DFT results

Experimentally, unstrained BaS (Fm-3m) has a static permittivity of 11.3. PBE+D3 gives rock-salt barium sulfide (-2.4% equibiaxial strain in (110)) a total (electronic + ionic) dielectric constant of 14.2. DFT (r2SCAN) predicts that O$_{8}$Rb$_{3}$V (I$\bar{4}$2m) has a formation energy per atom of -1.45 eV per atom. r²SCAN+D3(BJ) gives an atomically thin sheet of ordered In$_{0.5}$Ga$_{0.5}$Se (Cm) (4-layer slab) an energy of cleavage of 0.37 J m-2. Stillinger-Weber (force field) gives an atomically thin sheet of ordered MoS$_{0.5}$Se$_{1.5}$ (uniaxial strain of +4% parallel to the shortest primitive vector, no Poisson relaxation) a strain energy of 15.16 meV atom⁻¹ and a σ$_{2D}$ (uniaxial, tensile positive) of 3.805 N/m. DFT-PBE predicts that MoTi (Fd$\bar{3}$m) has a V/N of 16.0 A^3/atom. DFT (r2SCAN) predicts that B$_{4}$O$_{12}$Si$_{3}$ (I$\bar{4}$3d) has a high-frequency dielectric constant ε$_{∞}$ of 2.17. DFT (r2SCAN) gives Ta4SiB (P4/mcc) a total magnetic moment per atom of 0.00 μB/atom. DFT-PBE gives TiFeRh2 (Fm-3m) a formation energy per atom of -0.43 eV per atom.